[r2SCAN] Al₃CoTa₂ (space group R-3m): unit cell volume (hexagonal axes, 18 atoms) = 261.5 Å³
[PBE+D3(BJ)] Sb₂Se₂Te (space group R-3m): unit cell volume (hexagonal axes, Z = 3) = 416.0 Å³
[r2SCAN] GaGeO₂ (space group R-3m): unit cell volume (hexagonal axes, 12 atoms) = 141.7 Å³
[r2SCAN] Cr₂NiS₄ (space group I4₁/amd): unit cell volume = 471.5 Å³, number of formula units Z = 4
[r2SCAN] Al₄HoNaC₄ (space group P-3m1): unit cell volume (Z = 1) = 129.3 Å³, volume per atom = 12.93 Å³
[PET-OMat-S (machine-learned potential)] NbTiC₂ (space group R-3m): unit cell volume (hexagonal axes, 12 atoms) = 129.8 Å³
[r2SCAN+rVV10] cubic antiperovskite Sr₃SbN: unit cell volume = 137.6 Å³, number of formula units Z = 1, volume per atom = 27.52 Å³
[r2SCAN] AlZnAg₅ (space group Cmcm): unit cell volume (Z = 4) = 479.9 Å³, volume per atom = 17.14 Å³
[WC] CdSe (cadmium selenide) (space group Fm-3m): unit cell volume (Z = 4) = 177.8 Å³
[PBE] delafossite silver cobalt oxide (space group R-3m): unit cell volume (hexagonal axes) = 135.0 Å³, number of formula units Z = 3
[r2SCAN+rVV10] Y₂Sr₂Se₅ (space group Pnma): unit cell volume (Z = 4) = 1021 Å³, volume per atom = 28.35 Å³
[rev-vdW-DF2] ordered Sn₀.₅Ge₀.₅S (space group Pmn2₁): unit cell volume (8 atoms) = 181.4 Å³
[r2SCAN] CaSnTe2 (space group R-3m): unit cell volume (hexagonal axes, Z = 3) = 395.7 Å³
[vdW-DF2] Au₃Cr (space group Pm-3m): unit cell volume (Z = 1) = 79.73 Å³, volume per atom = 19.93 Å³
[PET-OMat-S (machine-learned potential)] Al₃NP₂ (space group P3m1): unit cell volume (6 atoms) = 103.1 Å³
[PBE] Ga₂Al₃InN₆ (space group Cm): unit cell volume = 284.1 Å³, number of formula units Z = 2, volume per atom = 11.84 Å³
[r2SCAN] UYBa₂O₆ (space group Fm-3m): unit cell volume (40 atoms) = 668.4 Å³
[PBE] C49 zirconium disilicide: unit cell volume (12 atoms) = 201.7 Å³, volume per atom = 16.81 Å³
[r2SCAN] MoCaSr₂O₆ (space group Fm-3m): unit cell volume = 560.8 Å³, number of atoms in the cell = 40, volume per atom = 14.02 Å³
[r2SCAN] Pt2Pd6SiGe7 (space group Cm): unit cell volume = 513.8 Å³, number of formula units Z = 2
[PET-MAD-S 1.6 (machine-learned potential)] RbAgBr3 (space group I4/m): unit cell volume = 622.6 Å³, number of atoms in the cell = 20
[r2SCAN] Ca3NiPd2Pt6 (space group R-3m): unit cell volume (hexagonal axes, Z = 3) = 642.6 Å³, volume per atom = 17.85 Å³
[PET-OMat (a learned potential that was trained on PBE), at its own relaxed structure and not DFT's] Re₂O₇ (rhenium(VII) oxide) (space group P2₁2₁2₁): unit cell volume = 1194 Å³, number of atoms in the cell = 72
[LDA] SnGeS3Se (space group P1): unit cell volume (6 atoms) = 146.7 Å³
[r2SCAN] Ta2O5 (space group C2/m) (remark: doubtful: a label or description may not fit the structure that was computed): unit cell volume (Z = 2) = 245.2 Å³, volume per atom = 17.52 Å³
[rVV10] Sn₃S₅Te (space group P31m): unit cell volume = 229.0 Å³, number of atoms in the cell = 9, volume per atom = 25.44 Å³
[r2SCAN] CdCeCsSe₃ (space group Cmcm): unit cell volume (24 atoms) = 813.8 Å³
[HSE06] Ga₂Sb₄N₃As₃ (space group Pmm2): unit cell volume = 239.4 Å³, number of atoms in the cell = 12
[optPBE-vdW] Cu₄Ni (space group I4/m): unit cell volume (Z = 2) = 118.6 Å³
[PBE+D3(BJ)] Sn3MgO4 (space group Amm2): unit cell volume = 277.2 Å³, number of atoms in the cell = 16
[r2SCAN+rVV10] ReTh₂N₃ (space group Immm): unit cell volume = 178.3 Å³, number of atoms in the cell = 12
[PBEsol] MnTeS2 (space group R-3m): unit cell volume (hexagonal axes, 12 atoms) = 228.5 Å³, volume per atom = 19.04 Å³